When Y8AsTe3S3 (R-3m) is calculated with r²SCAN+rVV10, the energy above hull (E_hull) is 58 meV/atom, the cohesive energy is 5.42 eV/atom, the Fermi-level density of states is 0.34 per eV per atom, the unrenormalized Sommerfeld coefficient γ_0 is 12.0 mJ/(mol K²), the calculated density is 5.39 g/cm^3 and the formation enthalpy with spin-orbit coupling is -1.781 eV/atom.

We ran r2SCAN on AgMnSc₂ (P4/mmm, No. 123) and found that its energy above hull (E_hull) is 34 meV/atom, its cohesive energy is 3.70 eV/atom, its Fermi-level density of states is 0.88 per eV per atom, its unrenormalized Sommerfeld coefficient γ_0 is 8.28 mJ/(mol K²) and its calculated density is 5.34 g/cm^3.

We ran PBEsol+DMFT on CuPt₂Co (P4/mmm, No. 123) and found that its linear specific heat coefficient γ is 44.44 mJ/(mol K²).

We ran r2SCAN on Sn₂InBa₃O₉ (P3̄m1, No. 164) and found that its energy above hull (E_hull) is 42 meV/atom, its cohesive energy is 5.02 eV/atom, its Fermi-level density of states is 0.44 per eV per atom, its unrenormalized Sommerfeld coefficient γ_0 is 15.5 mJ/(mol K²), its calculated density is 6.91 g/cm^3 and its formation enthalpy with spin-orbit coupling is -2.313 eV/atom.

We ran r2SCAN on TaHo₃O₇ (C222₁, No. 20) and found that its vibrational entropy at 50 K is 22 J/(mol K), its vibrational entropy at 100 K is 70 J/(mol K), its vibrational entropy at 200 K is 167 J/(mol K), its vibrational entropy at 298 K is 245 J/(mol K), its vibrational entropy at 600 K is 414 J/(mol K) and its vibrational entropy at 1000 K is 548 J/(mol K).

We ran r2SCAN on Al₂ZnIr₂NiZr₃ (Amm2, No. 38) and found that its energy above hull (E_hull) is 18 meV/atom, its cohesive energy is 5.78 eV/atom, its Fermi-level density of states is 0.52 per eV per atom, its unrenormalized Sommerfeld coefficient γ_0 is 11.07 mJ/(mol K²), its calculated density is 9.24 g/cm^3 and its formation enthalpy with spin-orbit coupling is -0.823 eV/atom.

We ran r²SCAN+U+rVV10 on MoIBr₃ (C2/m, No. 12) and found that its energy above hull (E_hull) is 199 meV/atom, its Fermi-level density of states is 0.51 per eV per atom, its unrenormalized Sommerfeld coefficient γ_0 is 5.95 mJ/(mol K²), its calculated density is 5.09 g/cm^3 and its formation enthalpy with spin-orbit coupling is -0.518 eV/atom.

We ran PBEsol+DMFT on NiIn₂Co₅ (R3m, No. 160) ((101̄0) in-plane biaxial strain of -2%) and found that its linear specific heat coefficient γ is 147.76 mJ/(mol K²).

When SrLa4Se5 (C2/m) is calculated with r²SCAN+rVV10, the energy above hull (E_hull) is 22 meV/atom, the cohesive energy is 5.51 eV/atom, the Fermi-level density of states is 0.50 per eV per atom, the unrenormalized Sommerfeld coefficient γ_0 is 11.8 mJ/(mol K²) and the calculated density is 6.06 g/cm^3.

When Pt₃Mo (I4/mmm, No. 139) is calculated with PBEsol+DMFT, the linear specific heat coefficient γ is 8.228 mJ/(mol K²).

When Ni₂La₃O₇ (P2₁/m, No. 11) (element: O) is calculated with r²SCAN+U, harmonic, at constant volume, the harmonic isochoric heat capacity at 298 K from r2SCAN with a Hubbard U correction is 250 J/(mol K).

We ran r2SCAN on InAs₃ (R3̄m, No. 166) and found that its energy above hull (E_hull) is 74 meV/atom, its cohesive energy is 2.87 eV/atom, its Fermi-level density of states is 0.20 per eV per atom, its unrenormalized Sommerfeld coefficient γ_0 is 1.84 mJ/(mol K²) and its calculated density is 6.00 g/cm^3.